DFT results

Crystal  Space group  Functional  Remark  Result
rhombohedral Ta₃Hf₂C₅  R3̄m  r²SCAN  -  volume of the conventional unit cell (hexagonal axes) 348.1 Å³; number of atoms in the cell 30
tetragonal ZnSn₂CaO₄  I4mm  PBE+D3(BJ)  -  volume of the conventional unit cell (16 atoms) 281.8 Å³
cubic double perovskite WMnSr₂O₆  -  GGA-PBEsol  doubtful  volume of the conventional unit cell (40 atoms) 491.2 Å³
tetragonal HgZn₂CdTe₄  I4̄  GGA-PBEsol  -  volume of the conventional unit cell 495.2 Å³; number of formula units Z 2; volume per atom 30.95 Å³
tetragonal CdPb₄TeSe₄  I4/m  GGA-PBEsol  -  volume of the conventional unit cell (20 atoms) 563.5 Å³; volume per atom 28.18 Å³
Mn6O7F5  P1  r2SCAN+U  -  volume of the conventional unit cell 190.6 Å³; number of formula units Z 1; volume per atom 10.59 Å³
trigonal GaPbPt₄Y₂  P3̄m1  OFR2  -  volume of the conventional unit cell 156.7 Å³; number of formula units Z 1
monoclinic Ag₂S₂O₅  P2₁/c  r2SCAN+rVV10  -  volume of the conventional unit cell 998.6 Å³; number of formula units Z 8; volume per atom 13.87 Å³